formula, symmetry, method, result
CoRuSc6, I4/mmm, DFT-PBEsol, cell volume (Z = 2) 316.7 Å³
Cr3Mo2C2, C2/m, PET-OMat-S (machine-learned potential), cell volume 147.2 Å³; number of atoms in the cell 14; volume per atom 10.51 Å³
SnCu2BaSe4, Ama2, r2SCAN+rVV10, cell volume (32 atoms) 835.5 Å³
Al4Ga3InLa2Ba2, I4mm, DFT-HSE06, cell volume (24 atoms) 660.3 Å³
Pb3Sn2Se2Te3, R3m, DFT-r2SCAN, "cell volume (hexagonal axes, 30 atoms) 949.3 Å³; volume per atom 31.64 Å³"
Y2Gd2CBr5, C2/m, r2SCAN+rVV10, cell volume (20 atoms) 521.4 Å³
ZrHf2N2, R3m, DFT-r2SCAN, "cell volume (hexagonal axes, 15 atoms) 212.5 Å³"
GaInPdRu, Pmmm, TPSS, cell volume (Z = 1) 62.03 Å³